Calculated properties

According to Stillinger-Weber (force field), CdZn₅STe₂Se₃ (Cm) has a unit cell volume of 598.8 Å³ and a number of formula units Z of 2.

At the BEEF-vdW level, Ta₆AlGa (Pm3̄) shows a unit cell volume of 140.7 Å³, a number of atoms in the cell of 8 and a volume per atom of 17.59 Å³.

At the r2SCAN level, Ba3SeS2 (P-3m1) shows a unit cell volume (Z = 1) of 205.8 Å³ and a volume per atom of 34.30 Å³.

At the r2SCAN level, NaOs₂O₅Cl₂ (Amm2) shows a unit cell volume (20 atoms) of 323.8 Å³ and a volume per atom of 16.19 Å³.

At the PET-OMat-S (machine-learned potential) level, fluorite-type PtGa₂ shows a unit cell volume (Z = 4) of 218.2 Å³.

At the r2SCAN level, In₅Ga₄ (C2/m) shows a unit cell volume (Z = 2) of 419.0 Å³.

According to r2SCAN, LuPb₃ (Pm3̄m) has a unit cell volume of 112.8 Å³ and a number of formula units Z of 1.

According to PBEsol, BaMg₂AgAu (I4mm) has a unit cell volume of 250.2 Å³, a number of formula units Z of 2 and a volume per atom of 25.02 Å³.

According to rev-vdW-DF2, Pb2AsF (Pmmn) has a unit cell volume of 202.5 Å³, a number of atoms in the cell of 8 and a volume per atom of 25.31 Å³.

At the r²SCAN+rVV10 level, InPSe₂S₂ (C2) shows a unit cell volume of 311.3 Å³, a number of atoms in the cell of 12 and a volume per atom of 25.94 Å³.

According to r²SCAN+rVV10, KScGeCl₆ (P3̄1c) has a unit cell volume (Z = 2) of 509.2 Å³.

According to HSE06, IrCuZn₄ (P4/mmm) has a unit cell volume (Z = 1) of 101.3 Å³ and a volume per atom of 16.89 Å³.

At the PET-OMat-S+D3(BJ) (machine-learned potential) level, B₃V₃N₈ (Pm) shows a unit cell volume of 134.4 Å³ and a number of atoms in the cell of 14.

According to r2SCAN, InW₃ (Fm3̄m) has a unit cell volume (Z = 4) of 270.5 Å³.

At the r²SCAN+rVV10 level, CaPtBi2 (P4/nmm) shows a unit cell volume (Z = 2) of 205.4 Å³.

According to r2SCAN, Li2Ag5In (P4/mmm) has a unit cell volume (8 atoms) of 137.1 Å³.